{"compound": "c-BAs", "method": "DFT-r2SCAN", "effective longitudinal optical phonon frequency [meV]": 87}
{"compound": "monoclinic Ca₂ZnSbAs", "space_group": "P2₁/m, monoclinic", "method": "r2SCAN+rVV10 and r2SCAN", "effective longitudinal optical phonon frequency [meV]": 25}